Computed values

crystal & space group & functional & result \\
\hline
Al2CNb3 & P4_132, cubic & r2SCAN & unit cell volume (24 atoms) 357.1 Å³; volume per atom 14.88 Å³ \\
La2MoO6W & P2_1/c, monoclinic & r2SCAN+U & unit cell volume 269.6 Å³; number of atoms in the cell 20 \\
B2C2Ho & P4/mbm, tetragonal & r2SCAN & unit cell volume (Z = 2) 100.1 Å³; volume per atom 10.01 Å³ \\
AlCuY2 & P4/mmm, tetragonal & PBEsol & unit cell volume (4 atoms) 85.75 Å³; volume per atom 21.44 Å³ \\
PuRb4Se8U3 & R-3m, rhombohedral & r2SCAN+rVV10 & unit cell volume (hexagonal axes) 1531 Å³; number of atoms in the cell 48 \\
Ba3CaNp2O9 & C2, monoclinic & r2SCAN+U & unit cell volume (30 atoms) 496.8 Å³; volume per atom 16.56 Å³ \\
Cs2SBr4 & I4/mmm & r2SCAN+rVV10 & unit cell volume 568.7 Å³; number of atoms in the cell 14 \\
As3Cd2PSi2 & C2, monoclinic & r2SCAN+SOC & unit cell volume (16 atoms) 371.4 Å³ \\
O6Ta2Zn & Imm2, orthorhombic & PBEsol & unit cell volume 216.4 Å³; number of atoms in the cell 18; volume per atom 12.02 Å³ \\
Au6Zn8Sn & R-3 & r2SCAN & unit cell volume (hexagonal axes, Z = 3) 804.2 Å³ \\
H2SSc2Se & P-3m1, trigonal & PBEsol & unit cell volume (6 atoms) 77.12 Å³ \\
ordered Mg0.75Zn0.25Te & I-42m, tetragonal & r2SCAN+rVV10 & unit cell volume (16 atoms) 512.5 Å³ \\